PBEsol, harmonic, at constant volume gives B2 ScMg in Pm-3m a vibrational heat capacity at 298 K from PBEsol harmonic phonon calculations of 46.6 J/(mol K). GGA-PBEsol gives GeC7 in P-43m an isotropically averaged linear thermal expansion coefficient (TEC) at room temperature of 2.152 ×10⁻⁶ K⁻¹, an overall Grueneisen parameter (T = 300 K) of 0.903, a constant-pressure heat capacity at room temperature of 82.08 J/(mol K) and a S(298.15 K) of 44.952 J/(mol K). GGA-PBEsol gives palladium arsenide (PdAs2) in Pa-3 a lowest zone-center optical phonon frequency (negative if imaginary) of 90.66 cm⁻¹, an isotropically averaged linear thermal expansion coefficient (TEC) at room temperature of 8.986 ×10⁻⁶ K⁻¹, an overall Grueneisen parameter (T = 300 K) of 1.611, a constant-pressure heat capacity at room temperature of 71.19 J/(mol K) and a S(298.15 K) of 92.55 J/(mol K). GGA-PBEsol gives fcc Sr an isotropically averaged linear thermal expansion coefficient (TEC) at room temperature of 21.87 ×10⁻⁶ K⁻¹, an overall Grueneisen parameter (T = 300 K) of 1.033, a constant-pressure heat capacity at room temperature of 25.18 J/(mol K) and a S(298.15 K) of 52.83 J/(mol K). When Sr (Fm-3m) is measured, the linear thermal expansion coefficient is 22 10⁻⁶/K, the Grüneisen parameter is 0.93, the heat capacity is 6.393 cal/(mol K) (298.15 K) and the standard entropy is 55 J/(mol K) (298 K). a learned potential, harmonic, on a structure that the potential relaxed and DFT didn't gives cesium bismuth sulfide (CsBi5S8) in C2/m a first phononic band gap edge ratio from a machine-learned interatomic potential (upper/lower, 1 when there is no gap) of 1, a vibrational zero-point energy calculated with a machine learning force field of 24.5 meV atom⁻¹ and a S_vib (298 K, MLIP) of 602 J/(mol K). r2SCAN, harmonic, at constant volume gives lutetium indium hydride (Lu2InH2) in I4/mmm (element: In) a C_V(298 K) from r2SCAN harmonic phonons of 81.0 J/(mol K). r2SCAN, harmonic predicts that MnP-type NiSi has an upper bound over lower bound of the lowest forbidden phonon frequency range (DFT-r2SCAN, 1 if there is none) of 1, a zero-point vibrational energy (ZPVE) from the r2SCAN meta-GGA of 49.0 meV atom⁻¹ and a S_vib(298 K, r2SCAN) of 45.0 J/(mol K). As measured, it has a standard entropy of 44.4 J/(mol K) (298 K). PET-OMAD-S (machine-learned potential) predicts that WC-type MoC (under 2.5 GPa) has a lowest zone-center optical phonon frequency (negative if imaginary) of 590.0 cm⁻¹, an isotropically averaged linear thermal expansion coefficient (TEC) at room temperature of 4.478 ×10⁻⁶ K⁻¹, an α_⊥c(300 K) of 4.317 ×10⁻⁶ K⁻¹, an α_c at room temperature of 4.800 ×10⁻⁶ K⁻¹, an overall Grueneisen parameter (T = 300 K) of 1.531 and a constant-pressure heat capacity at room temperature of 35.44 J/(mol K). Experimentally, MoC (hexagonal) at ambient pressure has a linear thermal expansion coefficient of 5.76 10⁻⁶/K. Experimentally, MoC (phase not stated) at ambient pressure has a linear thermal expansion coefficient of 5.95 10⁻⁶/K (273 to 1073 K) and a heat capacity of 30.9 J/(mol K) (298.15 K).